Calculated properties

1. stannite-type Cu₂HgSnTe₄, free holes: r²SCAN with spin–orbit coupling (remark: The undoped crystal's own electrons and holes change the coefficient by 10 μV/K or more up to 10²⁰ per cm³ at 300 K, up to 10²⁰ at 600 K and up to 10²⁰ at 900 K, and the second set's often at heavier doping and lower temperature too. Those values, of which some even have their sign reversed, hang on the overlap, and on giving electrons and holes the same relaxation time. r2SCAN can close a real gap. HSE06 gives these bands a gap of 0.19 eV) Seebeck coefficient at 900 K (doping 1e+18 per cm³) -23 μV/K, Seebeck coefficient at 900 K (doping 1e+19 per cm³) -19 μV/K, Seebeck coefficient at 900 K (doping 1e+20 per cm³) 29 μV/K, Seebeck coefficient at 900 K (doping 1e+21 per cm³) 95 μV/K
2. Sr3WO6 in P21/c, electrons: HSE06 with spin–orbit coupling Seebeck coefficient at 900 K (doping 1e+18 per cm³) -726 μV/K, Seebeck coefficient at 900 K (doping 1e+19 per cm³) -528 μV/K, Seebeck coefficient at 900 K (doping 1e+20 per cm³) -333 μV/K, Seebeck coefficient at 900 K (doping 1e+21 per cm³) -158 μV/K
3. Ag₂HgGeTe₂S₂ in C2, conduction electrons: HSE06 with spin–orbit coupling Seebeck coefficient at 900 K (doping 1e+18 per cm³) -377 μV/K, Seebeck coefficient at 900 K (doping 1e+19 per cm³) -216 μV/K, Seebeck coefficient at 900 K (doping 1e+20 per cm³) -123 μV/K
4. witherite (barium carbonate) in Pnma, conduction electrons: HSE06 with spin–orbit coupling Seebeck coefficient at 900 K (doping 1e+18 per cm³) -626 μV/K, Seebeck coefficient at 900 K (doping 1e+19 per cm³) -428 μV/K, Seebeck coefficient at 900 K (doping 1e+20 per cm³) -236 μV/K, Seebeck coefficient at 900 K (doping 1e+21 per cm³) -82 μV/K
5. ZrTi₂Ni₉ in R-3m, conduction electrons: HSE06 with spin–orbit coupling Seebeck coefficient at 900 K (doping 1e+18 per cm³) 16 μV/K, Seebeck coefficient at 900 K (doping 1e+19 per cm³) 16 μV/K, Seebeck coefficient at 900 K (doping 1e+20 per cm³) 15 μV/K, Seebeck coefficient at 900 K (doping 1e+21 per cm³) 8 μV/K
6. Tl₂PbZrSe₄ in C2/c, free holes: r²SCAN with spin–orbit coupling (remark: The undoped crystal's own electrons and holes change the coefficient by 10 μV/K or more up to 10¹⁸ per cm³ at 900 K, and the second set's often at heavier doping and lower temperature too. Those values hang on the gap, and on giving electrons and holes the same relaxation time. r2SCAN usually makes a gap too narrow. HSE06 gives these bands a gap of 0.82 eV) Seebeck coefficient at 900 K (doping 1e+18 per cm³) 343 μV/K, Seebeck coefficient at 900 K (doping 1e+19 per cm³) 305 μV/K, Seebeck coefficient at 900 K (doping 1e+20 per cm³) 143 μV/K
7. Cu₂SiTe₂Se in Cmc2₁, free holes: HSE06 with spin–orbit coupling Seebeck coefficient at 900 K (doping 1e+18 per cm³) 373 μV/K, Seebeck coefficient at 900 K (doping 1e+19 per cm³) 494 μV/K, Seebeck coefficient at 900 K (doping 1e+20 per cm³) 304 μV/K, Seebeck coefficient at 900 K (doping 1e+21 per cm³) 121 μV/K
8. SrMg₅Bi₄ in P-3m1, free holes: r²SCAN with spin–orbit coupling (remark: The undoped crystal's own electrons and holes change the coefficient by 10 μV/K or more up to 10¹⁹ per cm³ at 300 K, up to 10²⁰ at 600 K and up to 10²⁰ at 900 K, and the second set's often at heavier doping and lower temperature too. Those values, of which some even have their sign reversed, hang on the gap, and on giving electrons and holes the same relaxation time. r2SCAN usually makes a gap too narrow. HSE06 gives these bands no gap) Seebeck coefficient at 900 K (doping 1e+18 per cm³) -80 μV/K, Seebeck coefficient at 900 K (doping 1e+19 per cm³) -63 μV/K, Seebeck coefficient at 900 K (doping 1e+20 per cm³) 80 μV/K
9. CaMo₂O₇ in P2₁, free holes: HSE06 with spin–orbit coupling (remark: The holes are so heavy that they may hop rather than move in bands, which the calculation assumes) Seebeck coefficient at 900 K (doping 1e+18 per cm³) 899 μV/K, Seebeck coefficient at 900 K (doping 1e+19 per cm³) 701 μV/K, Seebeck coefficient at 900 K (doping 1e+20 per cm³) 503 μV/K, Seebeck coefficient at 900 K (doping 1e+21 per cm³) 305 μV/K
10. alpha-calcium pentafluoroaluminate, free holes: r²SCAN with spin–orbit coupling (remark: The holes are so heavy that they may hop rather than move in bands, which the calculation assumes) Seebeck coefficient at 900 K (doping 1e+18 per cm³) 882 μV/K, Seebeck coefficient at 900 K (doping 1e+19 per cm³) 684 μV/K, Seebeck coefficient at 900 K (doping 1e+20 per cm³) 486 μV/K, Seebeck coefficient at 900 K (doping 1e+21 per cm³) 288 μV/K
11. ScInS2 in R-3m, holes: HSE06 with spin–orbit coupling Seebeck coefficient at 900 K (doping 1e+18 per cm³) 409 μV/K, Seebeck coefficient at 900 K (doping 1e+19 per cm³) 318 μV/K, Seebeck coefficient at 900 K (doping 1e+20 per cm³) 142 μV/K
12. Sn₂Sb₂Te₅ in P-3m1, free holes: HSE06 with spin–orbit coupling Seebeck coefficient at 900 K (doping 1e+18 per cm³) 139 μV/K, Seebeck coefficient at 900 K (doping 1e+19 per cm³) 205 μV/K, Seebeck coefficient at 900 K (doping 1e+20 per cm³) 232 μV/K
13. Ca₂CrN₃ in P-1, free holes: r²SCAN with spin–orbit coupling (remark: The undoped crystal's own electrons and holes change the coefficient by 10 μV/K or more up to 10¹⁹ per cm³ at 900 K, and the second set's often at heavier doping and lower temperature too. Those values, of which some even have their sign reversed, hang on the gap, and on giving electrons and holes the same relaxation time. r2SCAN usually makes a gap too narrow. HSE06 gives these bands a gap of 2.04 eV) Seebeck coefficient at 900 K (doping 1e+18 per cm³) -161 μV/K, Seebeck coefficient at 900 K (doping 1e+19 per cm³) 482 μV/K, Seebeck coefficient at 900 K (doping 1e+20 per cm³) 390 μV/K, Seebeck coefficient at 900 K (doping 1e+21 per cm³) 189 μV/K
14. hexagonal holmium trihydride, conduction electrons: r²SCAN with spin–orbit coupling (remark: The undoped crystal's own electrons and holes change the coefficient by 10 μV/K or more up to 10¹⁹ per cm³ at 300 K, up to 10²⁰ at 600 K and up to 10²⁰ at 900 K, and the second set's often at heavier doping and lower temperature too. Those values, of which some even have their sign reversed, hang on the gap, and on giving electrons and holes the same relaxation time. r2SCAN usually makes a gap too narrow. In the DFT code and without spin-orbit coupling, HSE06 gives these bands a gap of 0.18 eV) Seebeck coefficient at 900 K (doping 1e+18 per cm³) 11 μV/K, Seebeck coefficient at 900 K (doping 1e+19 per cm³) -5 μV/K, Seebeck coefficient at 900 K (doping 1e+20 per cm³) -99 μV/K
15. tin thiohypodiphosphate in R-3, free holes: HSE06 with spin–orbit coupling Seebeck coefficient at 900 K (doping 1e+18 per cm³) 738 μV/K, Seebeck coefficient at 900 K (doping 1e+19 per cm³) 540 μV/K, Seebeck coefficient at 900 K (doping 1e+20 per cm³) 342 μV/K, Seebeck coefficient at 900 K (doping 1e+21 per cm³) 152 μV/K
16. Ag₂HgSiSeS₃ in Cm, conduction electrons: HSE06 with spin–orbit coupling Seebeck coefficient at 900 K (doping 1e+18 per cm³) -440 μV/K, Seebeck coefficient at 900 K (doping 1e+19 per cm³) -249 μV/K, Seebeck coefficient at 900 K (doping 1e+20 per cm³) -106 μV/K
17. Ba₃LaScS₆ in R-3c, conduction electrons: HSE06 with spin–orbit coupling Seebeck coefficient at 900 K (doping 1e+18 per cm³) -722 μV/K, Seebeck coefficient at 900 K (doping 1e+19 per cm³) -524 μV/K, Seebeck coefficient at 900 K (doping 1e+20 per cm³) -324 μV/K, Seebeck coefficient at 900 K (doping 1e+21 per cm³) -111 μV/K
18. Cs2TiCl6 in Fm-3m, electrons: r²SCAN with spin–orbit coupling Seebeck coefficient at 900 K (doping 1e+18 per cm³) -831 μV/K, Seebeck coefficient at 900 K (doping 1e+19 per cm³) -633 μV/K, Seebeck coefficient at 900 K (doping 1e+20 per cm³) -434 μV/K, Seebeck coefficient at 900 K (doping 1e+21 per cm³) -235 μV/K
19. Ba2ZnTeO6 in R-3m, holes: r²SCAN with spin–orbit coupling Seebeck coefficient at 900 K (doping 1e+18 per cm³) 810 μV/K, Seebeck coefficient at 900 K (doping 1e+19 per cm³) 611 μV/K, Seebeck coefficient at 900 K (doping 1e+20 per cm³) 413 μV/K, Seebeck coefficient at 900 K (doping 1e+21 per cm³) 214 μV/K
20. α-YSF in P4/nmm, holes: HSE06 with spin–orbit coupling Seebeck coefficient at 900 K (doping 1e+18 per cm³) 704 μV/K, Seebeck coefficient at 900 K (doping 1e+19 per cm³) 506 μV/K, Seebeck coefficient at 900 K (doping 1e+20 per cm³) 313 μV/K, Seebeck coefficient at 900 K (doping 1e+21 per cm³) 150 μV/K
21. SrYAgS₃ in C2/m, free holes: HSE06 with spin–orbit coupling Seebeck coefficient at 900 K (doping 1e+18 per cm³) 612 μV/K, Seebeck coefficient at 900 K (doping 1e+19 per cm³) 413 μV/K, Seebeck coefficient at 900 K (doping 1e+20 per cm³) 216 μV/K, Seebeck coefficient at 900 K (doping 1e+21 per cm³) 44 μV/K
22. InAsSe in Pnma, conduction electrons: HSE06 with spin–orbit coupling Seebeck coefficient at 900 K (doping 1e+18 per cm³) -517 μV/K, Seebeck coefficient at 900 K (doping 1e+19 per cm³) -322 μV/K, Seebeck coefficient at 900 K (doping 1e+20 per cm³) -148 μV/K
23. Ca₂BN₂Cl in Pnma, conduction electrons: HSE06 with spin–orbit coupling Seebeck coefficient at 900 K (doping 1e+18 per cm³) -534 μV/K, Seebeck coefficient at 900 K (doping 1e+19 per cm³) -337 μV/K, Seebeck coefficient at 900 K (doping 1e+20 per cm³) -158 μV/K
24. AgSc(SeO4)2 in C2/m, holes: r²SCAN with spin–orbit coupling (remark: The holes are so heavy that they may hop rather than move in bands, which the calculation assumes) Seebeck coefficient at 900 K (doping 1e+18 per cm³) 799 μV/K, Seebeck coefficient at 900 K (doping 1e+19 per cm³) 601 μV/K, Seebeck coefficient at 900 K (doping 1e+20 per cm³) 402 μV/K, Seebeck coefficient at 900 K (doping 1e+21 per cm³) 199 μV/K